{"compound": "ordered Sr0.5Ca0.5Hf0.5Ti0.5O3", "space_group": "F-43m, no. 216", "method": "r2SCAN shifted to the HSE06 gap", "onset of direct absorption at 10 per μm [eV]": 4.80, "direct absorption at 589 nm [per μm]": 0.00, "efficiency of an ideal solar cell 0.5 μm thick by direct absorption [%]": 0.0}
{"compound": "Sr3CuRhO6", "space_group": "C2/c", "method": "r2SCAN shifted to the HSE06 gap", "onset of direct absorption at 10 per μm [eV]": 1.69, "efficiency of an ideal solar cell 0.5 μm thick by direct absorption [%]": 26.7}
{"compound": "NaCeOsH6", "space_group": "F-43m", "method": "r2SCAN shifted to the HSE06 gap", "onset of direct absorption at 10 per μm [eV]": 3.42, "direct absorption at 589 nm [per μm]": 0.00, "efficiency of an ideal solar cell 0.5 μm thick by direct absorption [%]": 1.0}
{"compound": "NaSr2TcH6", "space_group": "Fm-3m", "method": "r2SCAN shifted to the HSE06 gap", "onset of direct absorption at 10 per μm [eV]": 3.68, "direct absorption at 589 nm [per μm]": 0.00, "efficiency of an ideal solar cell 0.5 μm thick by direct absorption [%]": 3.3}
{"compound": "RbKTe", "space_group": "F-43m, no. 216", "method": "r2SCAN+rVV10 shifted to the HSE06 gap", "onset of direct absorption at 10 per μm [eV]": 3.61, "direct absorption at 589 nm [per μm]": 0.00, "efficiency of an ideal solar cell 0.5 μm thick by direct absorption [%]": 4.5}
{"compound": "RaLa2FeS5", "space_group": "I4/mcm", "method": "r2SCAN shifted to the HSE06 gap", "onset of direct absorption at 10 per μm [eV]": 1.58, "efficiency of an ideal solar cell 0.5 μm thick by direct absorption [%]": 27.3}
{"compound": "Ba2LaAsO6", "space_group": "Fm-3m", "method": "r2SCAN shifted to the HSE06 gap", "onset of direct absorption at 10 per μm [eV]": 6.53, "direct absorption at 589 nm [per μm]": 0.00, "efficiency of an ideal solar cell 0.5 μm thick by direct absorption [%]": 0.0}
{"compound": "Sr3YFe2O8", "space_group": "Cm, no. 8", "method": "r2SCAN+U shifted to the HSE06 gap", "onset of direct absorption at 10 per μm [eV]": 1.47, "direct absorption at 589 nm [per μm]": 35, "efficiency of an ideal solar cell 0.5 μm thick by direct absorption [%]": 27.0}
{"compound": "CsTiSe2S", "space_group": "P-1, no. 2", "method": "r2SCAN+rVV10 shifted to the HSE06 gap", "onset of direct absorption at 10 per μm [eV]": 2.14}
{"compound": "MgS2", "space_group": "Pa-3, no. 205", "method": "r2SCAN shifted to the HSE06 gap", "onset of direct absorption at 10 per μm [eV]": 4.18, "direct absorption at 589 nm [per μm]": 0.00, "efficiency of an ideal solar cell 0.5 μm thick by direct absorption [%]": 0.0}
{"compound": "zinc-blende BeS", "space_group": "F-43m", "method": "r2SCAN shifted to the HSE06 gap", "onset of direct absorption at 10 per μm [eV]": 6.81, "direct absorption at 589 nm [per μm]": 0.00, "efficiency of an ideal solar cell 0.5 μm thick by direct absorption [%]": 0.0}
{"compound": "ordered Sn0.5Si0.5F3", "space_group": "Fm-3m, no. 225", "method": "r2SCAN shifted to the HSE06 gap", "onset of direct absorption at 10 per μm [eV]": 6.44, "direct absorption at 589 nm [per μm]": 0.00, "efficiency of an ideal solar cell 0.5 μm thick by direct absorption [%]": 0.0}
{"compound": "Cs2MnInCl6", "space_group": "R-3m", "method": "r2SCAN+U+rVV10 shifted to the HSE06 gap", "onset of direct absorption at 10 per μm [eV]": 1.82, "efficiency of an ideal solar cell 0.5 μm thick by direct absorption [%]": 7.6}
{"compound": "Fr2NaInCl6", "space_group": "Fm-3m, no. 225", "method": "r2SCAN+rVV10 shifted to the HSE06 gap", "onset of direct absorption at 10 per μm [eV]": 5.73, "direct absorption at 589 nm [per μm]": 0.00, "efficiency of an ideal solar cell 0.5 μm thick by direct absorption [%]": 0.0}
{"compound": "AgRuF6", "space_group": "F-43m", "method": "r2SCAN shifted to the HSE06 gap", "onset of direct absorption at 10 per μm [eV]": 3.26, "direct absorption at 589 nm [per μm]": 0.00, "efficiency of an ideal solar cell 0.5 μm thick by direct absorption [%]": 2.9}
{"compound": "Rb2HfTeO6", "space_group": "Fm-3m, no. 225", "method": "r2SCAN shifted to the HSE06 gap", "onset of direct absorption at 10 per μm [eV]": 5.25, "direct absorption at 589 nm [per μm]": 0.00, "efficiency of an ideal solar cell 0.5 μm thick by direct absorption [%]": 0.0}
{"compound": "Fr2NpBr6", "space_group": "Fm-3m", "method": "r2SCAN+rVV10 shifted to the HSE06 gap", "onset of direct absorption at 10 per μm [eV]": 4.96, "direct absorption at 589 nm [per μm]": 0.00, "efficiency of an ideal solar cell 0.5 μm thick by direct absorption [%]": 0.4}
{"compound": "CoO", "space_group": "R-3m, no. 166", "method": "r2SCAN+U shifted to the HSE06 gap", "onset of direct absorption at 10 per μm [eV]": 4.59, "direct absorption at 589 nm [per μm]": 0.00, "efficiency of an ideal solar cell 0.5 μm thick by direct absorption [%]": 0.0}
{"compound": "Rb4SrMn3F12", "space_group": "Im-3m", "method": "r2SCAN+U shifted to the HSE06 gap", "onset of direct absorption at 10 per μm [eV]": 7.47, "direct absorption at 589 nm [per μm]": 0.00, "efficiency of an ideal solar cell 0.5 μm thick by direct absorption [%]": 0.0}
{"compound": "Cs2LiCmCl6", "space_group": "Fm-3m, no. 225", "method": "r2SCAN+rVV10 shifted to the HSE06 gap", "onset of direct absorption at 10 per μm [eV]": 6.46, "direct absorption at 589 nm [per μm]": 0.00, "efficiency of an ideal solar cell 0.5 μm thick by direct absorption [%]": 0.0}
{"compound": "C18H10O4", "space_group": "P-1, no. 2", "method": "r2SCAN+rVV10 shifted to the HSE06 gap", "onset of direct absorption at 10 per μm [eV]": 2.16, "direct absorption at 589 nm [per μm]": 0.00, "efficiency of an ideal solar cell 0.5 μm thick by direct absorption [%]": 17.5}
{"compound": "Hf3SiO8", "space_group": "P-43m, no. 215", "method": "r2SCAN shifted to the HSE06 gap", "onset of direct absorption at 10 per μm [eV]": 7.23, "direct absorption at 589 nm [per μm]": 0.00, "efficiency of an ideal solar cell 0.5 μm thick by direct absorption [%]": 0.0}
{"compound": "CaCu3Fe2Sb2O12", "space_group": "Pn-3, no. 201", "method": "r2SCAN+U shifted to the HSE06 gap", "onset of direct absorption at 10 per μm [eV]": 3.59, "direct absorption at 589 nm [per μm]": 0.00, "efficiency of an ideal solar cell 0.5 μm thick by direct absorption [%]": 2.0}
{"compound": "Rb2NaCoF6", "space_group": "Immm", "method": "r2SCAN+U shifted to the HSE06 gap", "onset of direct absorption at 10 per μm [eV]": 5.28, "direct absorption at 589 nm [per μm]": 0.00, "efficiency of an ideal solar cell 0.5 μm thick by direct absorption [%]": 0.0}